First-principles data

| crystal | space group | theory | result |
|---|---|---|---|
| VMnRu2 | P4/mmm | PBEsol | unit-cell volume (Z = 1) 51.90 Å³; volume per atom 12.97 Å³ |
| Ag3TeBr | R3 | r2SCAN+rVV10 | unit-cell volume (hexagonal axes) 371.1 Å³; number of atoms in the cell 15 |
| As2S9 | #150 | r2SCAN+rVV10 | unit-cell volume (11 atoms) 463.1 Å³ |
| cobalt antimony sulfide (CoSbS) | #198 | r2SCAN | unit-cell volume 198.3 Å³; number of formula units Z 4 |
| La5SSn3 | #193 | r2SCAN | unit-cell volume (18 atoms) 568.3 Å³ |
| HNTh | #216 | r2SCAN | unit-cell volume 175.3 Å³; number of atoms in the cell 12 |
| CoPd2Pt2 | #139 | EAM (force field) | unit-cell volume (10 atoms) 139.6 Å³; volume per atom 13.96 Å³ |
| BrCl5V3 | #8 | r2SCAN | unit-cell volume (18 atoms) 392.0 Å³ |